Calculated properties

When VSi2 on Si(001) is calculated with r2SCAN with HSE06 band edges, the n-type Schottky barrier is 0.655 eV and the p-type Schottky barrier is 0.464 eV. As measured, VSi2 on Si has a Schottky barrier for electrons of 0.65 eV (n-type). When CoSO4 (space group I-4) is calculated with r2SCAN+U, the magnetic moment per atom is 0.00 Bohr magnetons per atom. When Co (cobalt) (space group R-3m, #166) is calculated with DFT (PBEsol), the density is 9.413 g/cm³, the mean distance to the closest neighbouring atom is 2.439 Å, the cell parameter a is 2.456 Å, the lattice parameter c is 17.90 Å and the ⟨d⟩ from the Co site to its 12 NNs is 2.450 Å. Experimentally, Co (α) has a density of 8.9 g/cm³ (293 K). When GaCu3Ti (space group Cmcm, #63) is calculated with DFT (r2SCAN), the modulus of rigidity is 52.4 GPa, the elastic modulus is 141 GPa, the Poisson ratio (ν) is 0.34, the density is 7.91 g/cm³, the inverse volume compressibility is 150 GPa and the elastic anisotropy index Aᵁ is 4.0. We ran DFT (r2SCAN) on Au4Cu2Ca (space group I4/mmm, #139) and found that its imaginary part of the interband dielectric function at 3 eV is 8.2 and its imaginary part of the interband dielectric function at 5 eV is 5.6. When Sn2PdLa5 (space group Pbam, #55) is calculated with DFT (r2SCAN), the electric field gradient Vzz at Pd is 6.34 ×10²¹ V/m², the EFG asymmetry parameter η at the Pd site is 0.81, the absolute value of the nuclear quadrupole coupling constant of palladium is 101 MHz, the highest NQR transition frequency for Pd is 27.6 MHz, the electric field gradient Vzz at Sn is -5.14 ×10²¹ V/m² and the EFG asymmetry parameter η at the Sn site is 0.82. When Sc3N2S (space group P63/mmc, #194) is calculated with DFT (r2SCAN), the real part of the relative permittivity at 633 nm is -1.4 and the imaginary part of the dielectric constant at a wavelength of 633 nm is 4.0. We ran DFT (PBEsol) on delafossite copper gallium oxide (space group R-3m, #166) (pressurized to 10 GPa) and found that its static dielectric constant is 10.2. When PuLiH2Cl8 (space group P-1, #2) is calculated with r2SCAN+rVV10, the electric field gradient Vzz at Li is 0.018 ×10²¹ V/m², the EFG asymmetry parameter η at the Li site is 0.24, the absolute value of the nuclear quadrupole coupling constant of lithium is 0.017 MHz, the highest NQR transition frequency for Li is 0.009 MHz, the electric field gradient Vzz at H is 2.32 ×10²¹ V/m² and the EFG asymmetry parameter η at the H site is 0.03. We ran DFT (r2SCAN) on IrSr5Ba4 (space group I4/mmm, #139) and found that its electric field gradient Vzz at Ba is -0.31 ×10²¹ V/m², its EFG asymmetry parameter η at the Ba site is 0.03, its absolute value of the nuclear quadrupole coupling constant of barium is 1.78 MHz and its highest NQR transition frequency for Ba is 0.891 MHz. When S_O in bixbyite lanthanum oxide (at the defect's most favorable μ limit) is calculated with r2SCAN with HSE06 band edges (remark: further charges may be stable), the ΔHf (EF = E_VBM + Eg/2) is 1.90 eV. We ran DFT (PBEsol) on WTi3Si4 (space group Pmm2) and found that its E_form is -0.47 eV/atom.